We ran HSE06+D3 on BeTe (space group R-3m, No. 166) and found that its unit cell volume (hexagonal axes) is 280.3 Å³, its number of atoms in the cell is 12 and its volume per atom is 23.36 Å³.
When In5AlN3P3 (space group P3m1, No. 156) is calculated with DFT-LDA, the unit cell volume is 225.2 Å³ and the number of formula units Z is 1.
When HfZrN2O (space group I4mm, No. 107) is calculated with GGA-PBEsol, the unit cell volume is 172.8 Å³ and the number of formula units Z is 2.
We ran r²SCAN on inverse Heusler Mn2CoGe (space group F-43m, No. 216) (remark: doubtful: the run may have ended in a false, metastable or unconverged electronic or spin state) and found that its unit cell volume is 211.2 Å³ and its number of formula units Z is 4.